At the r²SCAN level, Al1 Ir4 (I4/m) shows a real relative permittivity (n² − k²) at 633 nm of -4.6 and an imaginary permittivity ε″ at 633 nm of 44. According to r2SCAN+rVV10, NiSi2(110) [Fm-3m]/V3Sb(100) [Pm-3n] has an interface separation energy of 2.93 J/m^2, a smallest cross-interface atomic separation of 2.30 Å and a work function of NiSi2 minus that of V3Sb of 1.14 eV. According to HSE06 + spin-orbit coupling, n-type carriers in As1 O5 P1 (C2/c) has a thermopower at 300 K for a doping level of 1e+18 cm⁻³ of -458 μV K⁻¹, a thermopower at 300 K for a doping level of 1e+19 cm⁻³ of -264 μV K⁻¹, a thermopower at 300 K for a doping level of 1e+20 cm⁻³ of -101 μV K⁻¹ and a thermopower at 300 K for a doping level of 1e+21 cm⁻³ of -28 μV K⁻¹. According to r²SCAN, Ga1 Ni6 Zr1 (P4/mmm) has a plasma energy ħω_p of 2.89 eV, an rms band velocity at the Fermi level of 2.63 ×10⁵ m/s, a product of resistivity and mean free path of 20.6 ×10⁻¹⁶ Ω m², a minimum plasma frequency of 2.79 eV, a largest intraband plasma frequency of 2.94 eV and a ρλ product along the best axis of 19.6 ×10⁻¹⁶ Ω m².